Simulation summary

## BaSrZrSnO$_6$ (space group Pmmm)
GGA-PBEsol results
cell volume (10 atoms): 140.4 Å³
volume per atom: 14.04 Å³

## A15 Ta
revPBE results
cell volume V: 151.4 Å³
number of atoms in the cell: 8

## O3-NaCoO2 (space group R-3m)
r²SCAN results
unit cell volume (hexagonal axes): 111.3 Å³
number of formula units Z: 3

## CsBa$_2$PuO$_5$ (space group Immm)
r²SCAN results
unit cell volume: 359.8 Å³
number of atoms in the cell: 18

## Ca3NbSn2O9 (space group P-3m1)
MACE-MPA-0 (machine-learned potential) results
unit-cell volume: 202.8 Å³
number of formula units Z: 1

## Ga$_5$NP$_4$ (space group R3m)
GFN1-xTB (tight binding) results
unit-cell volume (hexagonal axes): 622.2 Å³
number of formula units Z: 3
volume per atom: 20.74 Å³

## TaNb$_2$CN$_2$ (space group P-6m2)
GGA-PBE results
conventional cell volume (Z = 1): 66.77 Å³

## Na$_2$PbO$_2$ (space group P2$_1$2$_1$2$_1$)
r²SCAN results
volume of the unit cell (Z = 4): 333.3 Å³

## hexagonal WC (space group P-6m2)
r²SCAN results
cell volume (Z = 1): 20.84 Å³

## YTiGe (space group I4/mmm)
PET-OMat-S (machine-learned potential) results
unit cell volume (12 atoms): 253.2 Å³
volume per atom: 21.10 Å³

## SnWO5 (space group P4/nmm)
r²SCAN+rVV10 results
cell volume: 190.5 Å³
number of formula units Z: 2

## Sc$_4$AsN$_3$ (space group Pm-3m)
GGA-PBEsol results
volume of the unit cell (Z = 1): 108.1 Å³
volume per atom: 13.51 Å³